DFT results

compound, symmetry, case, method, remark, (+3/+2) triple donor level above the valence band [eV], (+3/+2) triple donor level below the conduction band [eV], (+2/0) transition level above the valence band [eV], (+2/0) transition level below the conduction band [eV], (0/-1) acceptor level above the valence band [eV], (0/-1) acceptor level below the conduction band [eV]
YAlTeO6, P-31c, N on O's site, r²SCAN with HSE06 band edges, further charges may be stable, 0.74, 4.89, 1.16, 4.47, 3.05, 2.59